According to HSE06, Ga3AlO6 (space group #8) has a unit cell volume of 203.8 Å³ and a number of formula units Z of 2.
At the r2SCAN level, TlSe3Cl (space group #160) shows a volume of the unit cell (hexagonal axes) of 486.9 Å³, a number of formula units Z of 3 and a volume per atom of 32.46 Å³.
At the r2SCAN+U level, Co9O10 (space group #5) shows a unit cell volume of 468.2 Å³ and a number of atoms in the cell of 38.
At the r2SCAN level, SrAg2SnO4 (space group P2/c) shows a unit cell volume (16 atoms) of 262.9 Å³.
At the r2SCAN level, Mg3ZnInGa7Te16 (space group #81) shows a unit cell volume of 915.9 Å³ and a number of atoms in the cell of 28.
According to PBE, 3R-CuRhO2 has a volume of the unit cell (hexagonal axes, 12 atoms) of 145.2 Å³.
According to PBE, L12 Ni3Mn (space group Pm-3m) has a unit cell volume of 45.33 Å³, a number of formula units Z of 1 and a volume per atom of 11.33 Å³.
At the r2SCAN+rVV10 level, antiperovskite Li3OI shows a unit cell volume of 69.65 Å³ and a number of atoms in the cell of 5.
At the HSEsol level, AgAlSnSe4 (space group #82) shows a unit cell volume of 369.3 Å³ and a number of formula units Z of 2.
According to r2SCAN, Ga2Se3 (space group #8) has a cell volume V (Z = 4) of 557.4 Å³ and a volume per atom of 27.87 Å³.
According to MEAM (force field), Cr (space group #229) has a volume of the conventional unit cell of 23.91 Å³ and a number of atoms in the cell of 2.
At the PBEsol level, L10 PtFe (space group P4/mmm) (remark: not the ground state) shows a conventional cell volume of 26.62 Å³ and a number of atoms in the cell of 2.